First-principles data

When the (212) surface plane of TaRu$_{2}$Pt (No. 123) is calculated with r2SCAN, the surface formation energy is 2.88 J m⁻².

When the (001) surface plane of SnS (No. 63) (terminated by a half layer of SnS, with SnS beneath) is calculated with r2SCAN+rVV10, the surface formation energy is 0.28 J m⁻².

When the (100) surface plane of RhNiP (No. 129) (3.5 Å film) is calculated with PBEsol, the surface formation energy is 1.91 J m⁻².

When the (01$\bar{1}$1) surface plane of BeNiO$_{2}$ (No. 156) is calculated with r2SCAN+U (remark: may be polar), the surface formation energy is 1.34 J m⁻².